Crystal  Symmetry  Method  Result
Ag2 Ge1 S4 Zn1  Pmn21, No. 31  r²SCAN  Bader partial charge averaged over Ag sites 0.45 e; Bader partial charge averaged over Zn sites 0.98 e; Bader partial charge averaged over Ge sites 1.43 e; Bader partial charge averaged over S sites -0.83 e
PbBi<sub>2</sub>CdO<sub>6</sub>  R3  r²SCAN  Bader partial charge averaged over Pb sites 2.06 e; Bader partial charge averaged over Bi sites 1.92 e; Bader partial charge averaged over Cd sites 1.32 e; Bader partial charge averaged over O sites -1.20 e
Mg<sub>4</sub>Ag<sub>2</sub>Ga  R-3m  r²SCAN  Bader partial charge averaged over Mg sites 1.48 e; Bader partial charge averaged over Ag sites -2.22 e; Bader partial charge averaged over Ga sites -1.49 e
Ti<sub>4</sub>CSb  C2/c  r²SCAN  Bader partial charge averaged over Ti sites 0.98 e; Bader partial charge averaged over C sites -2.37 e; Bader partial charge averaged over Sb sites -1.55 e
TlBaTaS4  P21/m  r²SCAN+rVV10  Bader partial charge averaged over Tl sites 0.68 e; Bader partial charge averaged over Ba sites 1.51 e; Bader partial charge averaged over Ta sites 2.03 e; Bader partial charge averaged over S sites -1.05 e
Y<sub>3</sub>Mg<sub>2</sub>Ni<sub>2</sub>  Cmmm  r²SCAN  Bader partial charge averaged over Y sites 1.28 e; Bader partial charge averaged over Mg sites -0.37 e; Bader partial charge averaged over Ni sites -1.55 e
BaCaCo<sub>2</sub>F<sub>8</sub>  P-1  r²SCAN+U  Bader partial charge averaged over Ba sites 1.74 e; Bader partial charge averaged over Ca sites 1.70 e; Bader partial charge averaged over Co sites 1.54 e; Bader partial charge averaged over F sites -0.81 e
Ca5TiSn4(BO3)10  P-1  r²SCAN  Bader partial charge averaged over Ca sites 1.67 e; Bader partial charge averaged over Ti sites 2.44 e; Bader partial charge averaged over Sn sites 2.66 e; Bader partial charge averaged over B sites 2.42 e; Bader partial charge averaged over O sites -1.52 e
BaAu2SiTe4  I222  r²SCAN+rVV10  Bader partial charge averaged over Ba sites 1.46 e; Bader partial charge averaged over Au sites -0.25 e; Bader partial charge averaged over Si sites 0.85 e; Bader partial charge averaged over Te sites -0.45 e
TiV<sub>7</sub>  R-3m  r²SCAN  Bader partial charge averaged over Ti sites 0.78 e; Bader partial charge averaged over V sites -0.11 e
La<sub>2</sub>AgZn<sub>16</sub>  R3m  r²SCAN  Bader partial charge averaged over La sites 1.40 e; Bader partial charge averaged over Ag sites -0.44 e; Bader partial charge averaged over Zn sites -0.15 e
titanium aluminide  I4<sub>1</sub>/amd  r²SCAN  Bader partial charge averaged over Ti sites 0.80 e; Bader partial charge averaged over Al sites -0.80 e
WPd<sub>6</sub>Zn  P4/mmm  r²SCAN  Bader partial charge averaged over W sites 1.18 e; Bader partial charge averaged over Pd sites -0.28 e; Bader partial charge averaged over Zn sites 0.52 e
C<sub>12</sub>H<sub>8</sub>N<sub>2</sub>O<sub>4</sub>S  C2/c  r²SCAN+rVV10  Bader partial charge averaged over C sites 0.02 e; Bader partial charge averaged over H sites 0.11 e; Bader partial charge averaged over O sites -0.50 e; Bader partial charge averaged over N sites 0.34 e; Bader partial charge averaged over S sites 0.21 e
Nb<sub>2</sub>V<sub>3</sub>Mn  P6<sub>3</sub>/mmc  r²SCAN  Bader partial charge averaged over Nb sites 0.50 e; Bader partial charge averaged over V sites 0.07 e; Bader partial charge averaged over Mn sites -1.22 e
Hf<sub>2</sub>CuGa<sub>3</sub>  Cm  r²SCAN  Bader partial charge averaged over Hf sites 1.40 e; Bader partial charge averaged over Cu sites -0.71 e; Bader partial charge averaged over Ga sites -0.70 e